DFT results

PdPtAs (palladium platinum arsenide) [P-62m, hexagonal] / DFT (r2SCAN) / heat of formation -0.26 eV atom⁻¹
WSe2, doped with 10^20.65 cm⁻³ Nb, grown at 1100 °C with anion share 0.65 and 10^−3 bar of hydrogen, annealed at 775 °C / r²SCAN / log₁₀ of the valence-band hole concentration in cm⁻³ 20.65 / acceptor level measured from the valence-band edge 0.0823 eV / log10 of the solubility limit in cm⁻³ 21.08 / supersaturation expressed as a chemical potential difference -0.297 eV
KFeCr4Se8 [F-43m] / DFT (r2SCAN) / net magnetization 0.50 μB per atom
CaGaCl3 [R3c] / DFT (r2SCAN) / average volume per atom 29.2 Å3/atom
MgBe2Cl6 (magnesium beryllium chloride) [P2_1/c, monoclinic] / r²SCAN+rVV10 (remark: without LO-TO splitting) / highest Γ-point phonon frequency 698 1/cm
La2Mn2Ge3Si [I-4m2, tetragonal] / DFT (r2SCAN) / theoretical density 6.29 g/cc / cohesive energy Ec 4.50 eV atom⁻¹ / total DOS at the Fermi energy 0.449 per eV per atom
Ba2AlTaO6 (barium aluminum tantalum oxide) [Fm-3m, cubic] / GW (G₀W₀@PBE) / calculated lowest direct bandgap 5.138 eV
Ta2Mo3 [R-3m] / optB88-vdW / average volume per atom 16.7 Å3/atom
intermetallic Ti2In [I4/mmm, tetragonal] / PET-OMat-S (machine-learned potential) / average volume per atom 18.9 Å3/atom
LiAg7 [Fm-3m] / DFT-PBEsol / bulk elastic modulus 102 GPa
InGaAlP3 [P3m1] / DFT-PBEsol / lowest zone-center optical phonon frequency (negative if imaginary) 57.15 1/cm
rock-salt ZrC [Fm-3m, cubic], +2.25% shear strain between [110] and [001] / CHGNet 0.3.0 (machine-learned potential) / strain energy per atom 2.049 meV atom⁻¹ / shear stress σs 1.899 GPa
TaNbC2 (tantalum niobium carbide) [P-6, hexagonal] / r²SCAN+SOC / D(E) averaged from about 0.4 eV below to about 0.4 eV above EF 0.451 states/eV per atom
half-Heusler ScNiSb / DFT-PBE / heat of formation -0.90 eV atom⁻¹
rock-salt ThN / r²SCAN+rVV10 / net magnetization 0.00 μB per atom
HfVGaC (hafnium vanadium gallium carbide) [P-6m2, hexagonal] / DFT-PBEsol / phonon-limited electrical resistivity at 300 K in the lowest-resistivity direction 46.49 uOhm cm / resistivity anisotropy ρ_max/ρ_min 1.86 / Ziman resistivity ρe-ph at T = 77 K 8.08 uOhm cm / relative temperature coefficient of the electron-phonon resistivity, d(ln ρ)/dT, at 300 K 0.38 % per K / Drude transport lifetime τtr at T = 300 K 10.1 fs / PBEsol plasma energy 2.97 eV